silver cadmium aluminum oxide (AgCd2AlO4) (I-42m), Ag_Cd, equilibrated with the crystal's decomposition phases | r2SCAN with HSE06 band edges (remark: further charges may be stable) | formation energy with Fermi level at valence band top (charge 0): 1.44 eV | formation energy with Fermi level at valence band top (charge -1): 2.39 eV